{"compound": "In2Al2AsSb3", "space_group": "Pmm2", "method": "PET-OMAD-S (machine-learned potential)", "lowest optical phonon at the zone centre (negative if imaginary) [cm⁻¹]": 40.15}
{"compound": "Ag2InF5", "space_group": "#71", "method": "r²SCAN+D3(BJ)-ATM", "lowest optical phonon at the zone centre (negative if imaginary) [cm⁻¹]": 61.02, "mean electronic relative permittivity": 2.844, "long-wavelength refractive index (mean over directions)": 1.686}
{"compound": "LaNiPdAs2", "space_group": "#119", "system": "+0.5% biaxial strain in the (110) plane", "method": "HSE", "lowest optical phonon at the zone centre (negative if imaginary) [cm⁻¹]": 41.37}
{"compound": "YInGa", "space_group": "#156", "method": "GGA-PBEsol", "lowest optical phonon at the zone centre (negative if imaginary) [cm⁻¹]": 45.63}
{"compound": "CaLa2CrO6", "space_group": "R-3", "method": "r²SCAN", "remark": "doubtful: the run may have ended in a false, metastable or unconverged electronic or spin state", "lowest optical phonon at the zone centre (negative if imaginary) [cm⁻¹]": -660.3}
{"compound": "La2Hf2O5Se2", "space_group": "#139", "method": "r²SCAN+D3(BJ)", "lowest optical phonon at the zone centre (negative if imaginary) [cm⁻¹]": 45.06, "mean electronic relative permittivity": 5.234, "long-wavelength refractive index (mean over directions)": 2.288, "birefringence (extraordinary less ordinary index)": -0.117}
{"compound": "RbTlSn2Cl6", "space_group": "#146", "system": "on the lattice of RbTlPb2Cl6", "method": "GGA-PBEsol", "lowest optical phonon at the zone centre (negative if imaginary) [cm⁻¹]": 38.79}
{"compound": "kawazulite (Bi2Te2Se)", "system": "+3.6% shear strain between [11-20] and [1-100]", "method": "rev-vdW-DF2", "lowest optical phonon at the zone centre (negative if imaginary) [cm⁻¹]": 37.07}
{"compound": "LaPd2GeSi", "space_group": "#107", "system": "on the lattice of LaCu2GeSi", "method": "HSE", "lowest optical phonon at the zone centre (negative if imaginary) [cm⁻¹]": 109.1}
{"compound": "InS", "space_group": "#58", "system": "-0.5% biaxial strain in the (001) plane", "method": "r²SCAN", "lowest optical phonon at the zone centre (negative if imaginary) [cm⁻¹]": 40.56, "mean electronic relative permittivity": 7.884, "long-wavelength refractive index (mean over directions)": 2.808}
{"compound": "ScRuCo2C", "space_group": "P4/mmm", "system": "-2% biaxial strain in the (001) plane", "method": "HSE", "remark": "doubtful", "lowest optical phonon at the zone centre (negative if imaginary) [cm⁻¹]": 149.1}
{"compound": "SrTiCl6", "space_group": "#166", "method": "PET-MAD-S 1.6 (machine-learned potential)", "lowest optical phonon at the zone centre (negative if imaginary) [cm⁻¹]": -28.77}
{"compound": "SrZrSO6", "space_group": "#149", "system": "+3.6% shear strain between [11-20] and [0001]", "method": "r²SCAN", "lowest optical phonon at the zone centre (negative if imaginary) [cm⁻¹]": 51.25, "mean electronic relative permittivity": 3.475, "long-wavelength refractive index (mean over directions)": 1.864}
{"compound": "TlF", "space_group": "#129", "system": "at 1.5 GPa", "method": "r²SCAN+rVV10", "lowest optical phonon at the zone centre (negative if imaginary) [cm⁻¹]": 42.31}
{"compound": "Hf3TaC4", "space_group": "#139", "method": "PET-OMat-S (machine-learned potential)", "lowest optical phonon at the zone centre (negative if imaginary) [cm⁻¹]": 144.1}
{"compound": "Hf2IrPd", "space_group": "Fm-3m", "system": "on the lattice of Hf2MnPd", "method": "PET-OMat-S (machine-learned potential)", "lowest optical phonon at the zone centre (negative if imaginary) [cm⁻¹]": 59.46}